First-principles data

compound & space group & system & theory & a-axis κph within one 100 nm crystallite [W/m·K] & phonon thermal conductivity in the b direction inside one 100 nm grain [W/m·K] & lattice contribution to the thermal conductivity along c within one grain of size 100 nm [W/m·K] \\
\hline
Sr6YFe(BO3)6 & R-3, #148 & for T = 300 K & r²SCAN+U & 1.6 & 1.6 & 1.8 \\
silver diphosphide & P21/c, #14 & for T = 300 K & r2SCAN meta-GGA & 0.84 & 0.92 & 1.3 \\
La2CoGeO6 & P21/c, #14 & for T = 300 K & r²SCAN+U & 3.2 & 2.9 & 2.9 \\
KLaP2S6 & P21/c, #14 & for T = 300 K & r2SCAN meta-GGA & 0.44 & 1.0 & 1.2 \\
Mg4V2O9 & P-3c1 & at 600 K & r2SCAN meta-GGA & 2.6 & 2.6 & 2.6 \\
CrV3Se6 & P-1, #2 & for T = 600 K & r2SCAN meta-GGA & 1.0 & 0.98 & 0.88 \\
CrMoSe2S2 & P-6m2, #187 & for T = 300 K & r²SCAN+rVV10 & 28 & 28 & 0.53 \\
manganese chromate & Cmcm, #63 & for T = 300 K & r²SCAN+U & 6.0 & 3.6 & 4.4 \\